Compound, Space group, Method, Result, measured
Pd9Mn7, I4/mmm, r2SCAN meta-GGA, average linear thermal expansion coefficient at 300 K 12.8 10⁻⁶/K; mean αL (300–1000 K) 13.3 10⁻⁶/K; fully quasi-harmonic thermal expansion coefficient at 300 K 13.8 10⁻⁶/K; thermodynamic Gruneisen parameter (300 K) 2.04; (∂P/∂T)_V at 300 K 5.5 MPa/K; ΔVZP/V_static 0.45 % of volume, -
hexagonal pentatitanium trisilicide, -, r2SCAN meta-GGA, average linear thermal expansion coefficient at 300 K 7.7 10⁻⁶/K; mean αL (300–1000 K) 8.7 10⁻⁶/K; fully quasi-harmonic thermal expansion coefficient at 300 K 8.0 10⁻⁶/K; electronic thermal expansion coefficient αel 0.1 10⁻⁶/K; thermodynamic Gruneisen parameter (300 K) 1.40; (∂P/∂T)_V at 300 K 3.3 MPa/K, linear thermal expansion coefficient = 11 10⁻⁶/K (298 K)
TiTaO4, I41md, r2SCAN+U, average linear thermal expansion coefficient at 300 K 3.4 10⁻⁶/K; mean αL (300–1000 K) 4.5 10⁻⁶/K; fully quasi-harmonic thermal expansion coefficient at 300 K 3.4 10⁻⁶/K; thermodynamic Gruneisen parameter (300 K) 0.81; (∂P/∂T)_V at 300 K 2.2 MPa/K; ΔVZP/V_static 0.51 % of volume, -
cubic cobalt diselenide, -, r2SCAN meta-GGA, average linear thermal expansion coefficient at 300 K 12.8 10⁻⁶/K; mean αL (300–1000 K) 13.3 10⁻⁶/K; fully quasi-harmonic thermal expansion coefficient at 300 K 13.6 10⁻⁶/K; electronic thermal expansion coefficient αel -0.1 10⁻⁶/K; thermodynamic Gruneisen parameter (300 K) 1.49; (∂P/∂T)_V at 300 K 3.4 MPa/K, -